Calculated properties

Ba2YInO5 (space group Cmc21) | DFT-r2SCAN | electron mass (along b): 0.40 m_e | electron mass (along a): 0.42 m_e | electron mass (along c): 0.47 m_e
cubic NiPdScSn (space group F$\bar{4}$3m) | DFT-r2SCAN | bulk modulus: 138 GPa
Lu6IrO12 (space group R-3) | DFT-r2SCAN (remark: without LO-TO splitting) | top optical phonon: 714 cm-1
orthorhombic Au$_2$RbS$_2$Tl (space group Amm2) | DFT-r2SCAN | r2SCAN gap without the coupling: 1.45 eV
Tl2HgSnTe4 (space group I-42m) | r2SCAN+rVV10 | elastic constant (C11): 39.4 GPa | elastic constant (C12): 19.5 GPa | elastic constant (C13): 17.4 GPa | elastic constant (C33): 56.8 GPa | elastic constant (C44): 15.9 GPa | elastic constant (C66): 15.8 GPa
monoclinic Cd$_2$Hg$_2$S$_5$Zn (space group Cm) | DFT-PBEsol | volume: 23.7 Å³/atom
orthorhombic HfO$_8$TiZr$_2$ (space group C222), (010) biaxial strain, ε = +1.5% | DFT-PBEsol (remark: without LO-TO splitting) | top optical phonon: 787 cm-1
cubic CuHfInRh (space group F$\bar{4}$3m) | DFT-r2SCAN | mean Bader charge (Hf): 1.63 e | mean Bader charge (Rh): -1.39 e | mean Bader charge (Cu): -0.45 e | mean Bader charge (In): 0.21 e
orthorhombic Ge$_2$SnSr$_2$ (space group Cmmm) | DFT-r2SCAN | volume: 28.2 Å³/atom
monoclinic Mn$_2$O$_8$SnSr$_2$ (space group C2/m), 600 K | r2SCAN+U | lattice thermal conductivity (a): 4.5 W/(m K) | lattice thermal conductivity (b): 4.9 W/(m K) | lattice thermal conductivity (c): 6.7 W/(m K)
pyrochlore lutetium pyrogermanate (space group Fd$\bar{3}$m), holes | r2SCAN + SOC | Seebeck coefficient at 600 K (doping 1e+18 per cm³): 823 μV/K | Seebeck coefficient at 600 K (doping 1e+19 per cm³): 625 μV/K | Seebeck coefficient at 600 K (doping 1e+20 per cm³): 427 μV/K | Seebeck coefficient at 600 K (doping 1e+21 per cm³): 230 μV/K
monoclinic SSc$_6$Se$_2$ (space group P2$_1$/c), (010) surface plane, terminated by Sc over Sc and Se | DFT-r2SCAN | surface energy: 1.32 J/m2
monoclinic LaNbO$_6$Ti (space group C2), electron carriers | HSE06 + SOC | Seebeck coefficient at 900 K (doping 1e+18 per cm³): -830 μV/K | Seebeck coefficient at 900 K (doping 1e+19 per cm³): -632 μV/K | Seebeck coefficient at 900 K (doping 1e+20 per cm³): -434 μV/K | Seebeck coefficient at 900 K (doping 1e+21 per cm³): -237 μV/K
orthorhombic barium metasilicate, -3.6% equibiaxial strain in (100), other strain components zero | DFT-PBEsol | theoretical band gap: 5.04 eV
rhombohedral Hf$_2$PS (space group R3m) | DFT-r2SCAN | states at the Fermi level per eV per atom of its element (Hf 5d): 0.90 | states at the Fermi level per eV per atom of its element (P 3p): 0.16 | states at the Fermi level per eV per atom of its element (S 3p): 0.080
hexagonal H$_3$LaS$_3$ (space group P6$_3$/m) | r2SCAN shifted to the HSE06 gap | onset of direct absorption at 1 per μm: 3.99 eV | theoretical onset above band gap: 0.60 eV | onset of direct absorption at 10 per μm: 4.32 eV | direct absorption at 589 nm: 0.00 per μm | efficiency of an ideal solar cell 0.5 μm thick by direct absorption: 0.1 %
triclinic C$_8$H$_{15}$ClFNO$_4$ (space group P$\bar{1}$) | r2SCAN+rVV10 | mean Bader charge (C): 0.64 e | mean Bader charge (H): 0.15 e | mean Bader charge (O): -1.18 e | mean Bader charge (N): -1.15 e | mean Bader charge (Cl): -0.77 e | mean Bader charge (F): -0.68 e
beryllium cadmium tin phosphide BeCdSn2P4 (space group I-4), (0 0 1) face, terminated by half a plane of P, with CdSn beneath, from the bulk band edges | DFT-HSE06 | surface ionization energy: 5.60 eV
Au3InGa2 (space group P21/m) | DFT-r2SCAN | plasma frequency: 6.33 eV | rms Fermi velocity: 9.87 ×10⁵ m/s | resistivity times mean free path: 12.6 ×10⁻¹⁶ Ω m² | lowest plasma frequency: 5.44 eV | highest plasma frequency: 7.38 eV | resistivity times mean free path along best axis: 10.0 ×10⁻¹⁶ Ω m²
diamond cubic silicon, nearest-neighbor $\mathrm{Pt_{Si}}$–$\mathrm{Zn_{Si}}$ pair | DFT-HSE06 | binding energy (positive if they attract) (Pt_Si(+1) + Zn_Si(-1) → Pt_Si–Zn_Si(0)): 1.90 eV | binding energy (positive if they attract) (Pt_Si(0) + Zn_Si(-1) → Pt_Si–Zn_Si(-1)): 1.34 eV
tetragonal Ag$_5$BiF$_8$ (space group I$\bar{4}$m2) | DFT-r2SCAN (remark: has imaginary modes) | highest polar longitudinal frequency: 339 cm-1
tetragonal AgAu$_2$Sc$_2$ (space group P4/mbm) | DFT-r2SCAN | interband ε2 (0.5 eV): 87 | interband ε2 (0.75 eV): 42 | interband ε2 (1 eV): 23 | interband ε2 (1.25 eV): 21 | interband ε2 (1.5 eV): 18 | interband ε2 (2 eV): 11
double perovskite GeLa$_2$MgO$_6$, P = 10 GPa | PET-OMAD-S (machine-learned potential) | lowest optical phonon at the zone centre (negative if imaginary): 104.5 cm⁻¹
Mn3GaN (space group Pm-3m) | DFT-r2SCAN | absorption of a small sphere in water (400 to 700 nm): 16 μm²/μm³ | absorption of a small sphere in water (700 to 1350 nm): 7.8 μm²/μm³
Pd2Pb (space group P63/mmc) | MS-B86bl | theoretical band gap: 0.00 eV
tetragonal Ag$_2$Cl$_4$Co (space group I$\bar{4}$2m) | r2SCAN+U+rVV10 | magnetisation: 0.21 T
orthorhombic Nb$_5$Pt (space group Cmmm) | DFT-r2SCAN | permittivity at 633 nm (ε1): -12 | permittivity at 633 nm (ε2): 34
rhombohedral Fe$_4$V$_3$ (space group R$\bar{3}$) | DFT-r2SCAN | shear modulus: 98.2 GPa | Young's modulus: 235 GPa | Poisson ratio: 0.20 | density: 7.14 g/cm³ | hydrostatic bulk modulus: 128 GPa | universal anisotropy index: 0.04
Fm-3m HfN(100) on Fd-3m Ca2Ta2O7(100) | r2SCAN+rVV10 | shortest distance across: 1.99 Å | interface dipole: -1.13 eV
tetragonal AsK$_2$O$_4$Rb (space group I$\bar{4}$2m) | DFT-r2SCAN | field gradient Vzz (O): 12.1 ×10²¹ V/m² | field gradient's asymmetry (O): 0.18 | quadrupole coupling size (O): 7.49 MHz | highest NQR line (O): 2.23 MHz
hexagonal Al$_3$Ca$_2$Cr (space group P6$_3$/mmc) | DFT-r2SCAN | nearest neighbours (Cr–Al): 2.80 Å | nearest neighbours (Ca–Al): 3.29 Å
tetragonal Li$_2$MnSe$_4$Sn (space group I$\bar{4}$) | SevenNet-l3i5 (machine-learned potential) | energy of formation: -0.77 eV/atom